Computed values

Sr5Au2Bi (I4/mcm) by r2SCAN -> net moment 0.4 μB per formula unit
YAuF6 (P422) by r2SCAN -> net magnetic moment 0.00 μB/formula unit
RaYZn7Sc15O32 (R3m) by r2SCANh -> total magnetic moment per formula unit 0.00 μB
Cu2HgIn2S5 (Cm, #8) by HSE06 -> total spin moment 0.00 μB/formula unit
Mn2Ni6Pd (C2/m, #12) by r2SCAN (remark: another spin order may be lower) -> total magnetic moment 11.98 μB/formula unit
Bi2Cd2KLi (P-3m1, #164) by r2SCAN -> total magnetic moment 0.00 μB per formula unit
Au4Ga30PrPtY4 (P4/m, #83) by r2SCAN (remark: 4f moments left out) -> magnetic moment 0.00 μB/formula unit
Cu3Hf2Ti2 (P6/mmm, #191) by r2SCAN -> total spin moment 0.00 μB per formula unit